We ran r2SCAN on Sn2HgMgAs3P (P1, No. 1) (+2.25% biaxial strain in the (001) plane, other dimensions held) and found that its lowest ω_opt(Γ) (< 0 if imaginary) is 41.53 1/cm.

When ScLu15O24 (C2, No. 5) is calculated with r2SCAN, the elastic stiffness C44 is 85.8 GPa, the elastic stiffness C55 is 64.5 GPa, the elastic stiffness C66 is 81.0 GPa, the elastic stiffness C15 is 0.1 GPa, the elastic stiffness C25 is -0.1 GPa and the elastic stiffness C35 is -0.3 GPa.

We ran HSE06 on an interstitial hydrogen atom in sphalerite ZnSe and found that its metastable donor level (+1/0) above Ev is 2.23 eV, its metastable donor level (+1/0) below Ec is 0.19 eV, its metastable acceptor level (0/-1) above Ev is 1.20 eV and its metastable acceptor level (0/-1) below Ec is 1.22 eV.

When ZnYPSe (R-3m, No. 166) is calculated with rev-vdW-DF2, the computed smallest valence-to-conduction band gap at the same k-point is 0.644 eV.